DFT results

With r2SCAN, we obtain for CaLa6Zn5 (space group #65) an ε″ (interband, 0.5 eV) of 87, an ε″ (interband, 0.75 eV) of 51, an ε″ (interband, 1 eV) of 39, an ε″ (interband, 1.25 eV) of 35, an ε″ (interband, 1.5 eV) of 32 and an ε″ (interband, 2 eV) of 19.
Calculations on C11H9BrN4S (space group #7) with r2SCAN+rVV10 yield an electron occupation of the 2p subshell per carbon atom of 2.7, a C 2p-band center vs. VBM (occupied states) of -5.23 eV, an electron occupation of the 1s subshell per hydrogen atom of 0.7, a H 1s-band center vs. VBM (occupied states) of -5.77 eV, an electron occupation of the 2p subshell per nitrogen atom of 3.3 and a N 2p-band center vs. VBM (occupied states) of -4.47 eV.
Calculations on Y5Ge3 (space group #193) with optB88-vdW yield an electronic density of states near the Fermi level (within about 0.4 eV) of 0.627 states/eV per atom.
Calculations on NbRhGa2 (space group P4/mmm) with r2SCAN yield a mean Bader atomic volume of niobium of 16.1 Å3, a mean Bader atomic volume of rhodium of 16.7 Å3 and a mean Bader atomic volume of gallium of 13.4 Å3.
With r2SCAN+rVV10, we obtain for Pnma NdScO3(001) on Fd-3m Ge(110), fit 2 a work of separation W_sep of 1.47 J/m2, a shortest interatomic distance across the interface of 1.92 Å and an interface dipole potential of -1.76 eV.
Calculations on HfTi4In3 (space group #123) with r2SCAN yield a PDOS(EF) of hafnium 5d orbitals per eV per atom of Hf of 0.73, a PDOS(EF) of titanium 3d orbitals per eV per atom of Ti of 0.84, a PDOS(EF) of indium 5s orbitals per eV per atom of In of 0.011 and a PDOS(EF) of indium 5p orbitals per eV per atom of In of 0.24.
With r2SCAN, we obtain for Cs3AuSi4 (space group #59) (for T = 300 K) a 50% quantile of the κL-weighted phonon frequency distribution for a 100 nm grain size of 30 cm-1 and a 90% quantile of the κL-weighted phonon frequency distribution for a 100 nm grain size of 94 cm-1.
Calculations on NpRu2Si2 (space group #139) with r2SCAN yield a PDOS(EF) of neptunium 6d orbitals per eV per atom of Np of 0.46, a PDOS(EF) of neptunium 5f orbitals per eV per atom of Np of 0.50, a PDOS(EF) of ruthenium 4d orbitals per eV per atom of Ru of 0.45 and a PDOS(EF) of silicon 3p orbitals per eV per atom of Si of 0.21.
With PBEsol, we obtain for BeZn6Se7 (space group #160) a low-frequency dielectric constant of 10.0.
With r2SCAN+rVV10, we obtain for SiS (silicon monosulfide) (space group #36) (for T = 300 K) a lattice thermal conductivity κL of an individual 100 nm crystallite along the a axis of 15 W/m·K, a b-axis lattice thermal conductivity of a single 100 nm grain of 0.65 W/m·K and a lattice thermal conductivity along the c axis within a single 100 nm grain of 13 W/m·K.
With HSE06, we obtain for the V(S) defect in LaAgOS (lanthanum silver oxysulfide) (space group #129) (remark: further charges may be stable; The perfect crystal gains by a distortion that a defect or a carrier set off in another calculation, so it is probably unstable at 0 K, and these numbers are for the undistorted form) a double donor level (2+/+) above Ev of 0.88 eV, a double donor level (2+/+) below Ec of 1.50 eV, a donor level (+/0) above Ev of 0.88 eV and a donor level (+/0) below Ec of 1.49 eV.
With r2SCAN, we obtain for SrAu2Ge2 (space group #139) a shear modulus μ of 29.2 GPa and an E-modulus of 78 GPa.
With HSE06, we obtain for GaAl2BAs4 (space group #6) an enthalpy of formation of -0.34 eV atom⁻¹.
Calculations on the Se(Te) defect in Cu2CdSiTeSe3 (space group #8) (Δμ at the growth limit of lowest defect ΔHf) with r2SCAN with HSE06 band edges (remark: Its formation energy is below zero at every Fermi level, so either the crystal takes up this defect in bulk, or a competing phase that would limit it isn't listed) yield a formation energy at the VBM for charge state 0 of -0.12 eV.
Calculations on the Cd(Au) defect (site 1 of 3) in Sr2MgAu4In3 (space group #21) (substituted fraction x = 1/12) with HSE12 yield an electronic density of states near the Fermi level (within about 0.4 eV) of 0.384 states/eV per atom.
With r2SCAN+rVV10, we obtain for In3PTe3 (space group #31) a convex hull distance ΔE_hull of 16 meV/atom, an E_coh of 3.10 eV atom⁻¹, a theoretical density of 5.51 g/cm3 and a heat of formation with spin-orbit effects included of -0.382 eV atom⁻¹.